At2 Ti1 (#164) | r2SCAN+rVV10 | electron band mass: 2.80 mₑ
intermetallic Y2AlSn (#38) | r2SCAN | real part of the dielectric constant at a wavelength of 633 nm: 6.4 | imaginary permittivity ε″ at 633 nm: 14
Ti4CoNi3Si4 (Pm), -4.5% uniaxial strain along [010] | r2SCAN | calculated VBM–CBM gap: 0.00 eV
LaRhO3 (Imma) | r2SCAN | average volume of lanthanum atoms by Bader partitioning: 17.6 Å^3 | average volume of rhodium atoms by Bader partitioning: 11.5 Å^3 | average volume of oxygen atoms by Bader partitioning: 11.1 Å^3
Gd3GaO6 (gadolinium gallium oxide) (#36) | r2SCAN | modulus of rigidity (G): 62.1 GPa | E-modulus: 163 GPa | Poisson's coefficient ν: 0.31 | crystal density: 7.64 g/cm3 | bulk modulus of elasticity: 144 GPa | universal anisotropy factor AU: 0.33
La3BiSe3 (lanthanum bismuth selenide) (#198) | r2SCAN | formation energy: -2.02 eV per atom
KMgSb (potassium magnesium antimonide) (#129), absolute temperature 600 K | r2SCAN+rVV10 | ω at 50% κph accumulation (100 nm grains): 57 cm^-1 | ω at 90% κph accumulation (100 nm grains): 115 cm^-1
intermetallic YNbPd2Sn2 (#31) | r2SCAN | elastic stiffness constant C44: 56.8 GPa | elastic stiffness constant C55: 59.7 GPa | elastic stiffness constant C66: 46.9 GPa
CaLaAgTe3 (calcium lanthanum silver telluride) (#63) | PBEsol | electron band mass: 0.54 mₑ
Ge1 La3 P1 (#59) | r2SCAN+rVV10 | on-site magnetic moment m_Ge: -0.03 μ_B
L21 TmPd2Sn | r2SCAN (remark: metallic, and in good metals electrons carry most of the heat) | electronic thermal conductivity from the Wiedemann–Franz law at 300 K: 14 W/(m K) | Pugh's ratio B/G: 4.02 | longitudinal wave velocity: 3.87 km/s | transverse sound velocity: 1.67 km/s | Debye-averaged speed of sound: 1.89 km/s | Debye characteristic temperature: 212 K | κL,min: 0.57 W/(m K)
Fm-3m Al(100) on P-4m2 InGaAs2(112) [zincblende (110)] | r2SCAN+rVV10 with HSE06 band edges (remark: this method failed a lab check: a barrier's change between two metals on one substrate) | Ec − EF at the interface: -0.103 eV | EF − Ev at the interface: 0.662 eV
BaPd2S4 (barium palladium sulfide) (#11), absolute temperature 300 K | r2SCAN | phonon thermal conductivity along the a axis: 2.6 W/(m K) | b-axis lattice thermal conductivity: 3.7 W/(m K) | lattice thermal conductivity along the c axis: 2.2 W/(m K)
MoAlB MAB phase | r2SCAN | DOS at EF: 0.22 per eV per atom
Ag2 Br1 Cl3 (#6), ultrathin sheet, 5 monolayers | r2SCAN+D4 | cleaving energy: 0.24 J/m²
intermetallic CoPd4Pt5 (#123) | r2SCAN | on-site magnetic moment m_Co: 2.28 μ_B
C3 O1 Zr4 (#65) | r2SCAN | a-axis resistivity at 300 K: 21 μΩ cm | resistivity ρb at T = 300 K: 16 μΩ cm | ρc(300 K): 17 μΩ cm
L12 Mn3Ge, under biaxial strain of +0.8% in the (111) plane | WC | calculated VBM–CBM gap: 0.00 eV [measured: unstrained Mn3Ge (phase not stated): band gap = 0 eV (a metal, no gap)]
Ca2BiInO6 (calcium bismuth indium oxide) (#148) | r2SCAN | main component Vzz of the EFG tensor at O: 10.4 ×10²¹ V/m² | ηQ(O): 0.08 | magnitude of the O quadrupole coupling constant: 6.43 MHz | frequency of the uppermost O NQR line: 1.93 MHz
cubic Hf3N4 (#220), Hf-site Ni (NiHf), 1 of 12 replaced | r2SCAN (remark: doubtful: the moment doesn't fit the electron count, so bands are partly filled on this k-mesh) | calculated gap between the highest occupied and lowest unoccupied levels: 0.000 eV
C13H9FN4O4 (#2) | r2SCAN+rVV10 | 2p-projected electron count per N site in the occupied bands: 2.5 | mean energy of the filled nitrogen 2p states measured from the valence band edge: -6.53 eV | 2p-projected electron count per F site in the occupied bands: 5.2 | mean energy of the filled fluorine 2p states measured from the valence band edge: -6.24 eV
As1 Ga4 Sb3 (#121), Sb-site C (CSb), Wyckoff position 4d (0, 0.5, 0.25), growth conditions most favorable for the defect | r2SCAN+rVV10 with HSE06 band edges | formation energy E_f of the defect with charge 0 for a Fermi level at the top of the valence band: 2.22 eV | formation energy E_f of the defect with charge -1 for a Fermi level at the top of the valence band: 2.24 eV
Cu2CdSiSTe2Se (Cm), +2.4% shear strain between [100] and [010] | PBEsol | softest optical mode frequency at q = 0 (negative if unstable): 39.93 cm^-1
As2 S3 (#12) | r2SCAN + SOC (remark: The undoped crystal's own electrons and holes change the coefficient by 10 μV/K or more up to 10¹⁹ per cm³ at 900 K, and the second set's often at heavier doping and lower temperature too. Those values hang on the gap, and on giving electrons and holes the same relaxation time. r2SCAN usually makes a gap too narrow) | undoped conductivity σ divided by scattering time τ at 600 K: 0.0014 ×10¹⁸ per Ω m s | undoped conductivity σ divided by scattering time τ at 900 K: 0.056 ×10¹⁸ per Ω m s